DFT results

Formula; Space group; Functional; Remark; Total magnetic moment per atom [μ_B/atom]
ZrTiTe4; P2/m; rev-vdW-DF2; -; 0.00
garnet Li3Nd3Te2O12; -; r2SCAN meta-GGA; 4f moments left out; 0.00